* 4H-SiC–La0.7Al0.3O1.5 interface: r²SCAN with hybrid band edges (remark: a learned potential made the glass) valence-edge offset (hole barrier) 1.96 eV
* interface between AuRe and ZrO2: r²SCAN with HSE06 band edges (remark: a learned potential made the glass; doubtful) hole barrier height 3.422 eV
* interface between largely disordered AuRu and HfO2, with 7 O/nm² at the interface: r²SCAN with HSE06 band edges (remark: a learned potential made the glass; doubtful) hole barrier height 1.937 eV
* interface between crystalline HfYC2 and Al2O3: r²SCAN with HSE06 band edges (remark: a learned potential made the glass; doubtful) hole barrier height 4.78 eV